Computed values

Compound, Symmetry, Method, Conventional cell volume (Z = 2) [Å³]
Al2Te4O11, #14, r2SCAN+D4, 481.1